formula & space group & functional & result \\
\hline
wurtzite-stannite Cu$_{2}$CdGeS$_{4}$ & Pmn2$_{1}$ & r2SCAN meta-GGA & electron density of states mass 0.16 m_e; effective density of conduction states at 300 K 1.6e+18 per cm³; distance to the next conduction band 0.61 eV; hole mass 1.0 m_e; hole density of states mass 1.2 m_e; effective density of valence states at 300 K 3.5e+19 per cm³ \\
Sr3Ce2HfP6 & C2/m & r²SCAN+rVV10 & electron density of states mass 3.4 m_e; effective density of conduction states at 300 K 1.5e+20 per cm³; distance to the next conduction band 0.00 eV; hole mass 0.91 m_e; hole density of states mass 1.5 m_e; effective density of valence states at 300 K 4.8e+19 per cm³ \\
Ba$_{3}$Te$_{2}$F$_{2}$ & C2/m & r²SCAN+rVV10 & electron density of states mass 0.51 m_e; effective density of conduction states at 300 K 9.1e+18 per cm³; distance to the next conduction band 1.09 eV; hole mass 0.81 m_e; hole density of states mass 1.4 m_e; effective density of valence states at 300 K 4.2e+19 per cm³ \\
DyZn$_{3}$P$_{3}$ & P6$_{3}$/mmc & r2SCAN meta-GGA & electron density of states mass 1.8 m_e; effective density of conduction states at 300 K 6.1e+19 per cm³; distance to the next conduction band 0.00 eV; hole mass 0.43 m_e; hole density of states mass 0.72 m_e; effective density of valence states at 300 K 1.5e+19 per cm³ \\
Rb$_{3}$LiCe$_{2}$Se$_{6}$ & C2/m & r²SCAN+rVV10 & electron density of states mass 27 m_e; effective density of conduction states at 300 K 3.6e+21 per cm³; distance to the next conduction band 0.00 eV; hole mass 3.0 m_e; hole density of states mass 8.6 m_e; effective density of valence states at 300 K 6.3e+20 per cm³ \\
Sr$_{3}$GeN$_{3}$ & R$\bar{3}$ & r2SCAN meta-GGA & electron density of states mass 1.0 m_e; effective density of conduction states at 300 K 2.6e+19 per cm³; distance to the next conduction band 1.99 eV; hole mass 1.1 m_e; hole density of states mass 2.3 m_e; effective density of valence states at 300 K 8.9e+19 per cm³ \\
Rb$_{3}$PmAc$_{2}$Se$_{6}$ & C2/m & r²SCAN+rVV10 & electron density of states mass 1.2 m_e; effective density of conduction states at 300 K 3.3e+19 per cm³; distance to the next conduction band 0.31 eV; hole mass 1.2 m_e; hole density of states mass 2.0 m_e; effective density of valence states at 300 K 7.3e+19 per cm³ \\
Rb$_{5}$NaO$_{2}$Se & P4/mmm & r²SCAN+rVV10 & electron density of states mass 0.46 m_e; effective density of conduction states at 300 K 7.8e+18 per cm³; distance to the next conduction band 2.35 eV; hole mass 3.8 m_e; hole density of states mass 9.7 m_e; effective density of valence states at 300 K 7.5e+20 per cm³ \\
LuRhO$_{3}$ perovskite & - & r2SCAN meta-GGA & electron density of states mass 5.0 m_e; effective density of conduction states at 300 K 2.8e+20 per cm³; distance to the next conduction band 0.00 eV; hole mass 3.2 m_e; hole density of states mass 6.3 m_e; effective density of valence states at 300 K 4e+20 per cm³ \\
K$_{2}$CuF$_{5}$ & P4/mmm & r2SCAN meta-GGA & electron density of states mass 11 m_e; effective density of conduction states at 300 K 9.4e+20 per cm³; distance to the next conduction band of its spin 0.69 eV; hole mass 48 m_e; hole density of states mass 25 m_e; effective density of valence states at 300 K 3.1e+21 per cm³ \\
Ca$_{2}$Hf$_{7}$O$_{16}$ & R$\bar{3}$ & r2SCAN meta-GGA & electron density of states mass 10 m_e; effective density of conduction states at 300 K 8.2e+20 per cm³; distance to the next conduction band 0.14 eV; hole mass 4.2 m_e; hole density of states mass 4.5 m_e; effective density of valence states at 300 K 2.4e+20 per cm³ \\
K$_{2}$SnF$_{6}$ & P$\bar{3}$m1 & r2SCAN meta-GGA & electron density of states mass 0.70 m_e; effective density of conduction states at 300 K 1.5e+19 per cm³; distance to the next conduction band 4.41 eV; hole mass 11 m_e; hole density of states mass 27 m_e; effective density of valence states at 300 K 3.4e+21 per cm³ \\
K$_{3}$MnCl$_{5}$ & I4/mcm & r²SCAN+U+rVV10 & electron density of states mass 16 m_e; effective density of conduction states at 300 K 1.6e+21 per cm³; distance to the next conduction band of its spin 0.02 eV; hole mass 17 m_e; hole density of states mass 12 m_e; effective density of valence states at 300 K 1.1e+21 per cm³ \\
RbNp2F7 & Cmmm & r2SCAN meta-GGA & electron density of states mass 0.64 m_e; effective density of conduction states at 300 K 1.3e+19 per cm³; distance to the next conduction band of its spin 0.37 eV; hole density of states mass 40 m_e; effective density of valence states at 300 K 6.3e+21 per cm³; distance to the next valence band of its spin 0.01 eV \\
PtBe$_{5}$ & F$\bar{4}$3m & r2SCAN meta-GGA & electron density of states mass 5.5 m_e; effective density of conduction states at 300 K 3.3e+20 per cm³; distance to the next conduction band 3.33 eV; hole mass 0.19 m_e; hole density of states mass 1.0 m_e; effective density of valence states at 300 K 2.5e+19 per cm³ \\
KCaBr$_{3}$ & Cmcm & r²SCAN+rVV10 & electron density of states mass 0.92 m_e; effective density of conduction states at 300 K 2.2e+19 per cm³; distance to the next conduction band 0.11 eV; hole mass 2.3 m_e; hole density of states mass 2.2 m_e; effective density of valence states at 300 K 7.9e+19 per cm³ \\